Computed values

crystal	space group	case	functional	remark	result
Ag2SbAsTe4	P2/m	-	r²SCAN+rVV10	-	Te 5p orbital occupancy per atom 4.3; occupied Te 5p band centre relative to E_F -3.16 eV
shimazakiite-4O (Ca₂B₂O₅)	-	-	r²SCAN	-	Δa/a_0 in percent at a ΔV/V_0 of 1% 0.51; Δb/b (%) per 1% ΔV/V 0.23; percent expansion of the c axis for 1% volume expansion 0.26
tetragonal Cu₂SrBaS₂F₂	P4mm	-	LDA	doubtful	directional harmonic mean hole mass ⟨1/m_h*⟩⁻¹ 0.806 m0
Hf2NiSi2	C2/m	-	r²SCAN	-	stiffness coefficient c46 13.4 GPa
tetragonal Ga₂Zn₅S₈	I4̄m2	-	PET-OMat-S (machine-learned potential)	-	C44 44.83 GPa; Poisson's ratio (Hill) 0.264; polycrystalline longitudinal elastic wave velocity v_l 5.057 km s⁻¹; aggregate shear-wave velocity V_S 2.863 km s⁻¹; θ_D from elastic constants 344.7 K
monoclinic PdTeS	C2/m	-	r²SCAN	-	free-carrier plasma energy without interband screening 4.53 eV; unscreened plasma energy (minimum over polarisation directions) 1.50 eV; energy of the lowest plasmon mode 18.44 eV; −Re(ε)/Im(ε) at a wavelength of 633 nm 0.18; solar absorptivity of the opaque material 39 %; visible transmittance T_vis at a film thickness of 10 nm 32 %
monoclinic ScSeS	C2/m	-	r²SCAN	-	first-neighbor distance r(Se–Se) 2.37 Å; Sc–S nearest-neighbor distance 2.58 Å
tetragonal MgNaSb	P4/nmm	+2% uniaxial strain along [110]	HSE06@PBE	-	calculated energy band gap 1.59 eV
rhombohedral NpCsTeSe	R3m	-	r²SCAN+rVV10	-	abs(m_spin) on Np (SOC) 3.63 μB
trigonal SnGaInF₆	P3m1	-	r²SCAN+rVV10	-	energy above the convex hull 80 meV atom⁻¹; cohesive energy 4.10 eV atom⁻¹; calculated density 4.95 g/cm3; formation energy with SOC -2.488 eV atom⁻¹
SrSnP	P4/nmm	-	r²SCAN + SOC	The undoped crystal's own electrons and holes change the coefficient by 10 μV/K or more up to 10²¹ per cm³ at 300 K, up to 10²¹ at 600 K and up to 10²¹ at 900 K, and the second set's often at heavier doping and lower temperature too. Those values, of which some even have their sign reversed, hang on the overlap, and on giving electrons and holes the same relaxation time. r2SCAN can close a real gap. HSE06 gives these bands no gap	undoped conductivity σ divided by scattering time τ at 300 K 340 ×10¹⁸ per Ω m s; undoped conductivity σ divided by scattering time τ at 600 K 340 ×10¹⁸ per Ω m s; undoped conductivity σ divided by scattering time τ at 900 K 330 ×10¹⁸ per Ω m s
tetragonal Al₃InHf₁₂	P4/mmm	-	r²SCAN	-	Al 3p orbital occupancy per atom 2.4; occupied Al 3p band centre relative to E_F -2.66 eV